Calculated properties

PET-MAD-S 1.6 (machine-learned potential) gives RuCuAl4 in R-3m a unit-cell volume (hexagonal axes, 18 atoms) of 294.5 Å³.
r2SCAN predicts that KSr2GdSn12O16 in P3 has a unit-cell volume (Z = 1) of 597.1 Å³ and a volume per atom of 18.66 Å³.
PBEsol gives CsMgSbBr6 in P312 a unit-cell volume (9 atoms) of 348.4 Å³.
r2SCAN gives Sr3FeRhO7 in I4mm a unit-cell volume (24 atoms) of 304.1 Å³ and a volume per atom of 12.67 Å³.
vdW-DF-cx predicts that RaHgS2 in Cmc2_1 has a unit-cell volume (16 atoms) of 479.4 Å³.
WC predicts that TiTaSiGe in Pmmm has a unit-cell volume of 124.6 Å³ and a number of formula units Z of 2.
PBE gives MoC in F-43m a unit-cell volume of 102.9 Å³, a number of atoms in the cell of 8 and a volume per atom of 12.86 Å³.
HSE06 gives BaSr7Pb2Te10 in Amm2 a unit-cell volume of 1506 Å³ and a number of atoms in the cell of 40.